Simulation summary

Ba7CaMn4Fe4O24 (R3m) was studied in DFT (r2SCAN), where its cell volume V (hexagonal axes, 120 atoms) equals 1432 Å³ and its volume per atom equals 11.93 Å³.

Within GFN1-xTB (tight binding), Ge5Si7 (P3m1) is found to have a cell volume V of 274.5 Å³, a number of atoms in the cell of 12 and a volume per atom of 22.88 Å³.

Within BEEF-vdW, akimotoite (MgSiO3) (R-3) is found to have a cell volume V (hexagonal axes) of 273.0 Å³ and a number of formula units Z of 6.

GaP was studied in GFN1-xTB (tight binding), where its cell volume V (Z = 4) equals 180.2 Å³.

Within DFT-PBEsol, PtS2 (Pa-3) is found to have a cell volume V (12 atoms) of 196.8 Å³ and a volume per atom of 16.40 Å³.

Within PET-OMat-S (machine-learned potential), InAlPSb (Pmm2) is found to have a cell volume V of 111.9 Å³ and a number of formula units Z of 1.

Within DFT (r2SCAN), cubic perovskite YAlO3 (Pm-3m) is found to have a cell volume V (Z = 1) of 49.83 Å³ and a volume per atom of 9.966 Å³.

Within PET-OMat-S (machine-learned potential), GaBAs2 (R3m) is found to have a cell volume V (hexagonal axes, 12 atoms) of 224.2 Å³ and a volume per atom of 18.68 Å³.

NiSi2P3 (Imm2) was studied in MACE-MPA-0 (machine-learned potential), where its cell volume V (Z = 2) equals 206.1 Å³.

Within r2SCAN+rVV10, AgCoP (P4/nmm) is found to have a cell volume V (6 atoms) of 82.64 Å³.

Sr3Lu(BO3)3 (P63mc) was studied in hybrid DFT (HSE06), where its cell volume V equals 407.7 Å³, its number of formula units Z equals 2 and its volume per atom equals 12.74 Å³.

Within DFT-PBEsol, Hf4Zn2C3 (R-3m) is found to have a cell volume V (hexagonal axes) of 383.4 Å³ and a number of formula units Z of 3.